When Y8GeSe3S4 (space group R-3m) is calculated with r2SCAN meta-GGA, the colour CIELAB (L*) is 60, the colour CIELAB (a*) is 3, the colour CIELAB (b*) is 10 and the colour CIELAB (C*) is 11.